According to r2SCAN, Ca4ZnIn2 (space group R-3m) has a spin polarization at the Fermi level of -35 %. At the r2SCAN level, HfZr2TiO (space group P4/mmm) shows a spin polarization at the Fermi level of 6 %.